Computed values

Q: What does DFT (PBEsol) give for CsCl-type LaIn (Pm-3m)?
A: The atomic volume is 30 Å³/atom.

Q: What does HSE06 hybrid DFT give for 2H-CuInO2 (P6_3/mmc)?
A: The calculated VBM–CBM gap is 1.8 eV.

Task: estimate the DFT-LDA result for NiAs-type SnCu (ε_[0001] = -2%, uniaxial) (remark: doubtful).
Answer: applied uniaxial stress (σ > 0 for tension) -3.182 GPa

Q: What does the study of doping limits (r2SCAN+rVV10, against HSE06's band edges) give for ordered Ba0.2Ca0.8Te (R-3m)?
A: The Fermi-level limit for hole doping, measured upward from the top of the valence band is -0.76 eV, the CBM energy minus n-type Fermi-level pinning energy is -1.06 eV and the larger of the n-type and p-type doping limits is -0.76 eV.

Task: estimate the DFT (PBEsol) result for Lu3Co14Pd11 (P4/mmm).
Answer: mass density 11.21 g cm⁻³ and density of states at the Fermi energy 0.92 per eV per atom

Task: estimate the PET-OMat-S (machine-learned potential) result for HfBrCl (P4/nmm).
Answer: G_H 59.12 GPa, E_VRH 142.1 GPa, elastic stiffness c11 152.8 GPa, elastic stiffness c12 55.11 GPa, elastic stiffness c13 31.23 GPa and elastic stiffness c33 172.7 GPa

Task: estimate the r2SCAN+rVV10 result for TlTe (P-62m).
Answer: net spin moment 0.0 μB per atom

Task: estimate the LDA against the same mixture result for Na3BiCdO5 (P-1) (compare: mixture).
Answer: LDA energy relative to the mixture of competing phases -2 meV atom⁻¹